{"compound": "cubic Pd5AuSe8", "space_group": "F-43m", "method": "r²SCAN", "permittivity at 633 nm (ε1)": -1.3, "permittivity at 633 nm (ε2)": 20}
{"compound": "hexagonal La3AuIn3Ge2", "space_group": "P-62m", "method": "r²SCAN", "permittivity at 633 nm (ε1)": 1.4, "permittivity at 633 nm (ε2)": 23}
{"compound": "rhombohedral InSb2Se", "space_group": "R3m", "method": "r²SCAN+rVV10", "permittivity at 633 nm (ε1)": 14, "permittivity at 633 nm (ε2)": 22}
{"compound": "MgPd2As", "space_group": "Cmcm", "method": "r²SCAN", "permittivity at 633 nm (ε1)": -3.1, "permittivity at 633 nm (ε2)": 13}
{"compound": "tetragonal LaRu4Ge6", "space_group": "I-42m", "method": "r²SCAN", "permittivity at 633 nm (ε1)": 16, "permittivity at 633 nm (ε2)": 14}
{"compound": "rhombohedral SrLa2Pt", "space_group": "R3m", "method": "r²SCAN", "permittivity at 633 nm (ε1)": -6.2, "permittivity at 633 nm (ε2)": 12}
{"compound": "tetragonal La2NiGa7", "space_group": "P-4m2", "method": "r²SCAN", "permittivity at 633 nm (ε1)": -6.2, "permittivity at 633 nm (ε2)": 27}
{"compound": "monoclinic Au2AsP2", "space_group": "C2/m", "method": "r²SCAN", "permittivity at 633 nm (ε1)": 15, "permittivity at 633 nm (ε2)": 15}
{"compound": "tetragonal Ti2NiZn", "space_group": "P4mm", "method": "r²SCAN", "permittivity at 633 nm (ε1)": 5.4, "permittivity at 633 nm (ε2)": 26}
{"compound": "hexagonal Ba2PdAuP2", "space_group": "P-6m2", "method": "r²SCAN+rVV10", "permittivity at 633 nm (ε1)": 7.1, "permittivity at 633 nm (ε2)": 7.8}
{"compound": "orthorhombic NaPd4As3", "space_group": "Imm2", "method": "r²SCAN", "permittivity at 633 nm (ε1)": -1.9, "permittivity at 633 nm (ε2)": 18}
{"compound": "monoclinic YScPt2", "space_group": "P21/m", "method": "r²SCAN", "permittivity at 633 nm (ε1)": -6.8, "permittivity at 633 nm (ε2)": 18}
{"compound": "orthorhombic Y2Zn3In3", "space_group": "Pmmm", "method": "r²SCAN", "permittivity at 633 nm (ε1)": -12, "permittivity at 633 nm (ε2)": 33}
{"compound": "monoclinic Ag5PTe6", "space_group": "C2/m", "method": "r²SCAN+rVV10", "permittivity at 633 nm (ε1)": -2.1, "permittivity at 633 nm (ε2)": 20}
{"compound": "orthorhombic Sc2Pd4GeSi", "space_group": "Amm2", "method": "r²SCAN", "permittivity at 633 nm (ε1)": 3.0, "permittivity at 633 nm (ε2)": 18}
{"compound": "ScZr3C2", "space_group": "P-3m1", "method": "r²SCAN", "permittivity at 633 nm (ε1)": 1.6, "permittivity at 633 nm (ε2)": 9.7}
{"compound": "HfNiIr", "space_group": "Cmcm", "method": "r²SCAN", "permittivity at 633 nm (ε1)": 9.6, "permittivity at 633 nm (ε2)": 28}
{"compound": "orthorhombic LaCu5Al7", "space_group": "Imm2", "method": "r²SCAN", "permittivity at 633 nm (ε1)": -2.1, "permittivity at 633 nm (ε2)": 33}
{"compound": "orthorhombic Sr3Pd6As4P2", "space_group": "Immm", "method": "r²SCAN", "permittivity at 633 nm (ε1)": -0.13, "permittivity at 633 nm (ε2)": 12}
{"compound": "tetragonal Sc5Ni4Rh", "space_group": "P4/mmm", "method": "r²SCAN", "permittivity at 633 nm (ε1)": -2.1, "permittivity at 633 nm (ε2)": 7.2}
{"compound": "orthorhombic ScW5Mo6", "space_group": "Immm", "method": "r²SCAN", "permittivity at 633 nm (ε1)": -2.2, "permittivity at 633 nm (ε2)": 25}
{"compound": "tetragonal Ta4Nb4Rh", "space_group": "I4/mmm", "method": "r²SCAN", "permittivity at 633 nm (ε1)": -10, "permittivity at 633 nm (ε2)": 26}
{"compound": "monoclinic Ca3CuSi3", "space_group": "C2/m", "method": "r²SCAN", "permittivity at 633 nm (ε1)": 12, "permittivity at 633 nm (ε2)": 13}
{"compound": "tetragonal Hf4IrCu", "space_group": "P4/mmm", "method": "r²SCAN", "permittivity at 633 nm (ε1)": 0.54, "permittivity at 633 nm (ε2)": 17}